Computed values

VBr₂ (vanadium(II) bromide) (space group P-3m1), for T = 600 K by r2SCAN+U+rVV10 -> median heat-carrier speed in the least thermally conductive direction 1.1 km s⁻¹, median lifetime of phonons carrying heat along the worst-conducting direction 12 ps